DFT-r2SCAN gives trigonal ScHf2N3 (space group No. 164) a unit cell volume of 68.94 Å³ and a number of formula units Z of 1.
DFT-PBEsol gives hexagonal CaO (space group No. 194) a unit cell volume of 54.00 Å³ and a number of formula units Z of 2.
BEEF-vdW predicts that TiS (space group Cmcm) has a unit cell volume (Z = 4) of 119.5 Å³ and a volume per atom of 14.94 Å³.
DFT-PBEsol predicts that orthorhombic V4CoNi3Si4 (space group No. 25) has a unit cell volume of 158.8 Å³ and a number of formula units Z of 1.
DFT-HSE06 predicts that tausonite (SrTiO3) has a unit cell volume of 59.05 Å³ and a number of formula units Z of 1.
PET-OMAD-S (machine-learned potential) gives monoclinic SnSi3C4 (space group No. 8) a unit cell volume of 185.7 Å³, a number of formula units Z of 2 and a volume per atom of 11.61 Å³.
DFT-HSE06 gives cubic ScNiAs (space group No. 216) a unit cell volume (Z = 4) of 193.9 Å³.
r²SCAN+U gives monoclinic Tb2CuB8O16 (space group No. 14) a unit cell volume of 531.4 Å³ and a number of formula units Z of 2.
DFT-r2SCAN gives cubic Ra2YPO6 (space group No. 225) a unit cell volume (40 atoms) of 538.7 Å³.
rev-vdW-DF2 gives rhombohedral Tm2SiI2 (space group No. 166) a unit cell volume (hexagonal axes) of 461.6 Å³, a number of atoms in the cell of 15 and a volume per atom of 30.77 Å³.
DFT-r2SCAN predicts that tetragonal LiCa10La (space group No. 123) has a unit cell volume of 492.4 Å³ and a number of formula units Z of 1.
PBE+D3(BJ) gives trigonal BiCl3 (space group No. 162) a unit cell volume of 249.9 Å³, a number of atoms in the cell of 8 and a volume per atom of 31.24 Å³.
SevenNet-l3i5 (machine-learned potential) predicts that tetragonal Hf2ZrNbN4 (space group No. 119) has a unit cell volume of 186.6 Å³, a number of formula units Z of 2 and a volume per atom of 11.66 Å³.
DFT-r2SCAN gives monoclinic ScGa2AlO6 (space group No. 12) a unit cell volume (20 atoms) of 203.5 Å³.
MACE-MPA-0 (machine-learned potential) gives orthorhombic AgCu5Sn2 (space group No. 38) a unit cell volume of 245.6 Å³ and a number of atoms in the cell of 16.
DFT-PBE predicts that monoclinic AlB5As6 (space group No. 6) has a unit cell volume (12 atoms) of 186.3 Å³.